First-principles data

compound	space group	method	remark	result
Ti₃Mo₃RhCu	R3	HSE12	-	volume of the unit cell (hexagonal axes) 357.1 Å³; number of atoms in the cell 24
Co₃Ir	P6̄m2	r2SCAN	-	conventional cell volume (Z = 1) 47.72 Å³
CaLa₂YAs₄	P2/m	r2SCAN+rVV10	-	conventional cell volume 219.5 Å³; number of formula units Z 1; volume per atom 27.44 Å³
CeThO4	P4/mmm	r2SCAN+rVV10	-	cell volume 83.58 Å³; number of atoms in the cell 6
Cu2InAlS4	I-4	r2SCANh	-	volume of the conventional unit cell 316.0 Å³; number of formula units Z 2
TlGaSe₂	P4₁2₁2	r2SCAN+rVV10	-	unit cell volume 1774 Å³; number of atoms in the cell 64
K₂MnHgCl₆	P1̄	PBEsol	not the ground state	unit-cell volume (Z = 1) 254.5 Å³; volume per atom 25.45 Å³
cubic perovskite SrSnO₃	-	PET-MAD-S 1.6 (machine-learned potential)	-	volume of the unit cell (5 atoms) 66.99 Å³; volume per atom 13.40 Å³
IrSnTe₄	C2/m	PBEsol	-	unit cell volume (12 atoms) 325.6 Å³; volume per atom 27.14 Å³
Ta₃TiMo₂Pt₂	I4mm	EAM (force field)	-	unit-cell volume (Z = 2) 270.8 Å³
Fr₂Li₃I₄Br	C2/m	SOGGA	-	cell volume V (Z = 2) 718.1 Å³
K₃HgF₇	Cm	r2SCAN	-	volume of the unit cell (Z = 2) 382.1 Å³